* NiCuAl intermetallic (space group Cmcm), (010) biaxial strain, ε = +1.2%: r2SCAN meta-GGA longest center-to-vertex distance in the Ni coordination polyhedron 3.103 angstrom, ε⊥ (normal to the (010) plane) -0.986 %